Q: What does r²SCAN+rVV10, quasi-harmonic to first order, at constant pressure, with the electrons' part, if any give for A7 P (R-3m)?
A: The heat capacity at constant pressure at 300 K (r2SCAN) is 22.0 J/(mol K).
Measurements on P (phase not stated) find a heat capacity of 23.84 J/(mol K).

Q: What does PBEsol+DMFT give for Ni$_3$PtCo$_2$ (P3m1) (-1.2% equibiaxial strain in (0001))?
A: The γ$_{el}$ is 108.24 mJ/(mol K²).

Q: What does r²SCAN+rVV10 give for Sn$_4$SbSe$_3$ (I4/mmm)?
A: The energy above the hull (EAH) is 60 meV atom⁻¹, the cohesion energy is 3.40 eV atom⁻¹, the DOS(E$_F$) is 0.31 per eV per atom, the Sommerfeld parameter γ from the bare DOS at E$_F$ is 5.84 mJ/(mol K²), the crystallographic density D$_x$ is 6.36 g/cm^3 and the formation energy per atom including spin-orbit coupling is -0.295 eV atom⁻¹.

Task: estimate the PBEsol+DMFT result for Pt2Co3Rh (Pmm2).
Answer: γ$_{el}$ 97.98 mJ/(mol K²)